Computed values

We ran HSE06 with r²SCAN's spin-orbit shift on PbBi2Te4 on phosphorene and found that its calculated lower sheet's gap is 1.55 eV.